First-principles data

With r2SCAN+rVV10, we obtain for 2H-tantalum ditelluride [P63/mmc] a unit-cell volume (6 atoms) of 165.6 Å³.
With PET-OMAD-S (machine-learned potential), we obtain for RuGa2 [Fddd] a unit-cell volume (Z = 8) of 332.3 Å³.
With MS2, we obtain for SrCuSF [P4/nmm] a volume of the conventional unit cell (8 atoms) of 133.0 Å³.
With AM05, we obtain for HfSnC2 [P-4m2] a unit-cell volume (4 atoms) of 63.72 Å³.
Calculations on alpha-GaAgO2 [R-3m] with DFT (PBEsol) yield a unit cell volume (hexagonal axes, 12 atoms) of 143.2 Å³.
Calculations on L21 Cu2MnAl with DFT (PBEsol) yield a cell volume V (Z = 4) of 199.4 Å³ and a volume per atom of 12.46 Å³.
With r2SCAN+rVV10, we obtain for CaYCuAl [F-43m] a volume of the unit cell of 367.2 Å³ and a number of atoms in the cell of 16.
Calculations on L12 LaPd3 with PET-OMat-S (machine-learned potential) yield a volume of the conventional unit cell of 75.69 Å³ and a number of atoms in the cell of 4.
Calculations on SrAlSiN3 [Cc] with r2SCAN meta-GGA yield a unit cell volume of 293.3 Å³ and a number of formula units Z of 4.
With BEEF-vdW, we obtain for RbMoBr6 [R-3m] a unit-cell volume (hexagonal axes) of 875.7 Å³ and a number of formula units Z of 3.
Calculations on MnFeTi3O8 [Cm] with r2SCAN meta-GGA (remark: not the ground state) yield a conventional cell volume (Z = 2) of 288.0 Å³.
Calculations on InAlTe2 [I-42d] with r2SCAN+rVV10 yield a volume of the unit cell of 525.8 Å³, a number of formula units Z of 4 and a volume per atom of 32.86 Å³.
With r2SCAN meta-GGA, we obtain for Lu2Al2GaN5 [R-3m] a unit cell volume (hexagonal axes) of 315.9 Å³ and a number of formula units Z of 3.
Calculations on bcc iron [Im-3m] with r2SCAN meta-GGA yield a unit cell volume (2 atoms) of 23.75 Å³.
With r2SCAN meta-GGA, we obtain for Ni2AlO4 [Fd-3m] a unit cell volume of 529.8 Å³, a number of formula units Z of 8 and a volume per atom of 9.460 Å³.
Calculations on AgPS3 [C2/m] with r2SCAN meta-GGA yield a volume of the unit cell (20 atoms) of 445.4 Å³.